DFT results

## CsCl-type IrTm
r2SCAN meta-GGA results
ΔEf: -1.05 eV atom⁻¹

## monoclinic Ga2InAu8 (space group C2/m, no. 12)
r2SCAN meta-GGA results
ΔEf: -0.11 eV atom⁻¹

## AcCrAsO6 (space group C2)
r2SCAN+U results
ΔEf: -2.44 eV atom⁻¹

## rhombohedral UYC2 (space group R-3m, no. 166)
r2SCAN meta-GGA results
ΔEf: -0.44 eV atom⁻¹